compound	space group	method	indium 5s occupation number per atom	occupied In 5s band center relative to the Fermi level [eV]	indium 5p occupation number per atom	occupied In 5p band center relative to the Fermi level [eV]
In₄CuLa₅	P4/mmm	r²SCAN	1.2	-5.29	2.0	-1.42